First-principles data

crystal	space group	functional	conventional cell volume [Å³]	number of formula units Z
magnesium disulfate	P1̄	PBE	282.8	2